| formula | space group | functional | colour CIELAB (L*) | colour CIELAB (a*) | colour CIELAB (b*) | colour CIELAB (C*) |
|---|---|---|---|---|---|---|
| La2Mg15Ag2 | R-3m, #166 | DFT (r2SCAN) | 85 | 3 | 2 | 4 |
| Y5IrCu4 | P4/mmm, #123 | DFT (r2SCAN) | 69 | 4 | 4 | 6 |
| Sc3MgCu2 | P4/mmm, #123 | DFT (r2SCAN) | 78 | -2 | 15 | 15 |
| Hf2Au8Al | Immm, #71 | DFT (r2SCAN) | 80 | -3 | 3 | 4 |